Pd2SnS6 (C2/m, no. 12); r2SCAN+D3(BJ); cell volume V 357.9 Å³; number of formula units Z 2
ScAlO3 (R3); rigid-ion Morse (force field); unit-cell volume (hexagonal axes) 606.2 Å³; number of atoms in the cell 60
PbTi3 (P63/mmc); EAM (force field); cell volume V (Z = 2) 177.1 Å³
FeB2O4 (P-1, no. 2); r2SCAN+U; cell volume V 113.4 Å³; number of formula units Z 2; volume per atom 8.100 Å³
Hf6Co16Si7 (Fm-3m); r²SCAN; unit cell volume (116 atoms) 1443 Å³
B3AlP3As (P3m1, no. 156); GFN1-xTB (tight binding); unit cell volume 115.8 Å³; number of formula units Z 1
Sc15In32AlO72 (P3, no. 143); r²SCAN; unit cell volume (120 atoms) 1481 Å³
TaPd (P4/nmm, no. 129); r2SCAN+rVV10; volume of the unit cell 64.92 Å³; number of atoms in the cell 4
wolframite-type GaTaO4 (P2/c); r²SCAN; unit cell volume (12 atoms) 128.0 Å³; volume per atom 10.66 Å³
La2Se2S (R-3m, no. 166); r2SCAN+D3(BJ); unit cell volume (hexagonal axes, Z = 3) 476.2 Å³
PdAuCuSn (P-1, no. 2); r²SCAN; cell volume V 65.19 Å³; number of formula units Z 1; volume per atom 16.30 Å³
HfTiInN (P-3m1, no. 164); mBEEF; unit-cell volume (8 atoms) 122.4 Å³; volume per atom 15.30 Å³
Nb3N5 (Cmcm, no. 63); GGA-PBEsol; volume of the conventional unit cell 404.5 Å³; number of atoms in the cell 32; volume per atom 12.64 Å³
RbMoO2 (R-3m, no. 166); r2SCAN+U; unit cell volume (hexagonal axes, 12 atoms) 177.5 Å³; volume per atom 14.79 Å³
Gd2Au2GaP (P-6m2, no. 187); PET-OMat-S (machine-learned potential); cell volume V (Z = 1) 129.8 Å³; volume per atom 21.64 Å³
Si2GeO6 (C2); r²SCAN; unit cell volume (Z = 2) 233.0 Å³
LiGa3As2Te2 (F-43m, no. 216); r2SCAN+rVV10; unit cell volume (Z = 8) 1629 Å³
Ca2CrWO6 (P21/c, no. 14); r2SCAN+U+rVV10; unit cell volume (20 atoms) 225.2 Å³
Ta4InTe4Se4 (F-43m, no. 216); GGA-PBEsol; cell volume V (Z = 4) 1329 Å³
InGaMgO4 (R3m, no. 160); SCAN+rVV10; cell volume (hexagonal axes) 242.2 Å³; number of atoms in the cell 21; volume per atom 11.53 Å³
Rb2ErPuTe4 (P2/m, no. 10); r2SCAN+rVV10; volume of the conventional unit cell (Z = 1) 298.6 Å³; volume per atom 37.32 Å³
Ga4AlAs2Sb3 (Cm); MACE-MPA-0+D3(BJ) (machine-learned potential); conventional cell volume 523.5 Å³; number of atoms in the cell 20
SrIn2As2 (P63/mmc, no. 194); r2SCAN+rVV10; unit cell volume 281.2 Å³; number of atoms in the cell 10; volume per atom 28.12 Å³
CsYZnTe3 (Cmcm, no. 63); r2SCAN+rVV10; unit-cell volume (Z = 4) 853.7 Å³
InGa5P3As3 (Pm, no. 6); PW91; unit-cell volume (Z = 1) 280.2 Å³; volume per atom 23.35 Å³
MgS2 (Pnnm, no. 58); r²SCAN; unit-cell volume 115.9 Å³; number of atoms in the cell 6
NbMoRu (P4/nmm, no. 129); r²SCAN; cell volume 95.28 Å³; number of atoms in the cell 6
Au3In8Pb (Pm-3m, no. 221); r²SCAN; cell volume (Z = 1) 308.6 Å³
cubic ZrO2 (Fm-3m); GGA-PBE; volume of the conventional unit cell (Z = 4) 134.2 Å³; volume per atom 11.19 Å³
Ba2MgSeO6 (Fm-3m); r²SCAN; unit cell volume (40 atoms) 504.9 Å³
LiLa2RuO6 (C2/m, no. 12); SevenNet-l3i5 (machine-learned potential); unit cell volume 251.6 Å³; number of atoms in the cell 20
LaYCo2O6 (Pmc21, no. 26); r2SCAN+U; cell volume V (Z = 2) 214.0 Å³; volume per atom 10.70 Å³